Formula  Symmetry  Method  Result
ThOI  R-3m  r2SCAN+rVV10  electrons per atom (filled shells, Th 6d) 1.8; band centre from the valence band top (filled shells, Th 6d) -4.47 eV; electrons per atom (filled shells, Th 5f) 0.7; band centre from the valence band top (filled shells, Th 5f) -3.05 eV; electrons per atom (filled shells, O 2p) 4.6; band centre from the valence band top (filled shells, O 2p) -6.14 eV
Ga₈MgPd₂  C2/m, no. 12  r²SCAN  electrons per atom (filled shells, Pd 4d) 9.3; band centre from the Fermi level (filled shells, Pd 4d) -4.20 eV; electrons per atom (filled shells, Ga 4s) 1.2; band centre from the Fermi level (filled shells, Ga 4s) -6.26 eV; electrons per atom (filled shells, Ga 4p) 2.0; band centre from the Fermi level (filled shells, Ga 4p) -4.04 eV
AgCs₂F₆Ga  Fm-3m, no. 225  r²SCAN  electrons per atom (filled shells, Cs 5p) 5.9; band centre from the valence band top (filled shells, Cs 5p) -5.98 eV; electrons per atom (filled shells, Ag 4d) 10; band centre from the valence band top (filled shells, Ag 4d) -0.74 eV; electrons per atom (filled shells, Ga 4s) 0.4; band centre from the valence band top (filled shells, Ga 4s) -6.46 eV
C13H11IN2O4S  P-1  r2SCAN+rVV10  electrons per atom (filled shells, C 2p) 2.8; band centre from the valence band top (filled shells, C 2p) -4.84 eV; electrons per atom (filled shells, H 1s) 0.7; band centre from the valence band top (filled shells, H 1s) -5.75 eV; electrons per atom (filled shells, O 2p) 4.6; band centre from the valence band top (filled shells, O 2p) -3.73 eV
Ge₃PdSc₂  Cm, no. 8  r²SCAN  electrons per atom (filled shells, Sc 3d) 1.9; band centre from the Fermi level (filled shells, Sc 3d) -1.88 eV; electrons per atom (filled shells, Pd 4d) 9.3; band centre from the Fermi level (filled shells, Pd 4d) -3.85 eV; electrons per atom (filled shells, Ge 4s) 1.4; band centre from the Fermi level (filled shells, Ge 4s) -8.90 eV
Heusler ScPd2Al  Fm-3m  r²SCAN  electrons per atom (filled shells, Sc 3d) 1.7; band centre from the Fermi level (filled shells, Sc 3d) -2.79 eV; electrons per atom (filled shells, Pd 4d) 9.3; band centre from the Fermi level (filled shells, Pd 4d) -3.71 eV; electrons per atom (filled shells, Al 3p) 2.4; band centre from the Fermi level (filled shells, Al 3p) -3.07 eV
NiSbTi₂  P2₁/m, no. 11  r²SCAN  electrons per atom (filled shells, Ti 3d) 3.0; band centre from the Fermi level (filled shells, Ti 3d) -1.79 eV; electrons per atom (filled shells, Ni 3d) 8.8; band centre from the Fermi level (filled shells, Ni 3d) -2.59 eV; electrons per atom (filled shells, Sb 5s) 1.6; band centre from the Fermi level (filled shells, Sb 5s) -10.49 eV
Bi₆O₁₂Zr  R-3, no. 148  r²SCAN  electrons per atom (filled shells, Bi 6s) 1.7; band centre from the Fermi level (filled shells, Bi 6s) -8.20 eV; electrons per atom (filled shells, Bi 6p) 1.3; band centre from the Fermi level (filled shells, Bi 6p) -3.86 eV; electrons per atom (filled shells, Zr 4d) 1.8; band centre from the Fermi level (filled shells, Zr 4d) -3.33 eV
Mg2Pd3Ga  Cmmm  r²SCAN  electrons per atom (filled shells, Pd 4d) 9.5; band centre from the Fermi level (filled shells, Pd 4d) -3.42 eV; electrons per atom (filled shells, Ga 4s) 1.2; band centre from the Fermi level (filled shells, Ga 4s) -7.21 eV; electrons per atom (filled shells, Ga 4p) 2.5; band centre from the Fermi level (filled shells, Ga 4p) -3.63 eV
C₁₄H₁₇N₃O₄  P-1, no. 2  r2SCAN+rVV10  electrons per atom (filled shells, N 2p) 3.4; band centre from the valence band top (filled shells, N 2p) -4.83 eV
C15H14BrNO  P-1  r2SCAN+rVV10  electrons per atom (filled shells, C 2p) 2.8; band centre from the valence band top (filled shells, C 2p) -4.91 eV; electrons per atom (filled shells, H 1s) 0.7; band centre from the valence band top (filled shells, H 1s) -5.62 eV; electrons per atom (filled shells, O 2p) 4.4; band centre from the valence band top (filled shells, O 2p) -4.60 eV
GaSn₃Y₄  Pmm2, no. 25  r²SCAN  electrons per atom (filled shells, Y 4d) 2.1; band centre from the Fermi level (filled shells, Y 4d) -1.81 eV; electrons per atom (filled shells, Ga 4s) 1.2; band centre from the Fermi level (filled shells, Ga 4s) -6.15 eV; electrons per atom (filled shells, Ga 4p) 2.4; band centre from the Fermi level (filled shells, Ga 4p) -2.01 eV